Simulation summary

PBEsol, with HSE06's band energies predicts that Al2 Ge1 N4 Zn1 (space group #31) (carriers: both) has an ambipolar electron-hole mobility of 63.3 cm²/Vs.